DFT results

Bi5Pt2La5 in P-3m1; r2SCAN+D4; ρ 9.36 g/cm^3; formation energy with respect to competing phases 51 meV/atom; density of states at the Fermi level 0.09 per eV per atom
K2Cd2W2Te4Br3Cl3 in R3; r2SCAN+rVV10; ρ 5.55 g/cm^3; formation energy with respect to competing phases 60 meV/atom; cohesive energy 3.46 eV/atom
GeP2Se6 in R3; r2SCAN+rVV10; ρ 4.53 g/cm^3; formation energy with respect to competing phases 5 meV/atom; cohesive energy 3.17 eV/atom
ZnHgMg2Sb4 in Pc; r²SCAN; ρ 6.00 g/cm^3; cohesive energy 2.13 eV/atom
Ti3Te4 in P6_3/m; r2SCAN+rVV10; ρ 5.85 g/cm^3
Nb2NiPt in P2/m, 4 + 4 superlattice; r²SCAN; ρ 11.99 g/cm^3; mean nearest-neighbour distance 2.679 Å; unit cell dimension a 4.934 Å; unit-cell parameter b 2.755 Å; c lattice constant 17.91 Å; β angle of the conventional unit cell 90.18 deg
amorphous Hf42Ti24Si19Al15 oxide; r2SCAN+rVV10 (remark: a learned potential made the glass); mass density 5.93 g/cm^3
RbCu2TaTe4 in Ama2; r2SCAN+rVV10; ρ 6.08 g/cm^3; formation energy with respect to competing phases -5 meV/atom; cohesive energy 3.96 eV/atom
Cu2HgSiSSe3 in Cm; r²SCAN; ρ 5.990 g/cm^3; mean nearest-neighbour distance 2.301 Å; unit cell dimension a 8.023 Å; unit-cell parameter b 8.051 Å; c lattice constant 6.668 Å; β angle of the conventional unit cell 126.5 deg
NbPdAgO4 in Ama2; r²SCAN; ρ 6.91 g/cm^3; formation energy with respect to competing phases 62 meV/atom; cohesive energy 5.14 eV/atom
AlFe2NiTe2 in P6_3/mmc; r²SCAN; ρ 6.17 g/cm^3; formation energy with respect to competing phases 93 meV/atom; cohesive energy 3.91 eV/atom; density of states at the Fermi level 0.36 per eV per atom
Sb2SiS6 in C2; r2SCAN+rVV10; ρ 3.35 g/cm^3; cohesive energy 3.57 eV/atom
PtRuZrSc in F-43m, -1% equibiaxial strain in (001); r²SCAN; ρ 10.24 g/cm^3; mean nearest-neighbour distance 2.835 Å; shortest Ru–neighbor distance in the first coordination shell 2.835 Å; longest Ru bond length in the first coordination shell 2.835 Å; (001) out-of-plane strain 2.312 %
PdSeO3 in P21/m; r2SCAN+rVV10; ρ 5.16 g/cm^3; formation energy with respect to competing phases 5 meV/atom; cohesive energy 3.84 eV/atom
Ti4C3 in Cmmm; r²SCAN; ρ 4.66 g/cm^3; density of states at the Fermi level 0.438 per eV per atom
Ir3La5Ba in P2_1/m; r²SCAN; ρ 7.34 g/cm^3; formation energy with respect to competing phases 9 meV/atom; cohesive energy 5.42 eV/atom; density of states at the Fermi level 0.66 per eV per atom